Crystal, Symmetry, System, Theory, Work function [eV]
InPt2Mg, -, "(100) surface slab, t_film ≈ 8 Å, surface ∥ parent {110}_tet", r²SCAN, 4.2
Cs2B3C13, Pmm2, (010) surface, r²SCAN, 0.5
IrTb6Br10(201) slab, P-1, "top layer TbBr3 (out of IrTb6Br10), then Tb5IrBr7 (out of IrTb6Br10) and IrTb6Br10", r2SCAN+rVV10, 3.6
Sn2TiCuS5(010) slab, Cmc21, "top layer Sn, then S, S, TiS and Sn", r2SCAN+rVV10, 5.1
CuPt2B(110) slab, Immm, -, r²SCAN, 4.8
NiAs-type ScTe, P63/mmc, (20-21) surface, r²SCAN, 3.1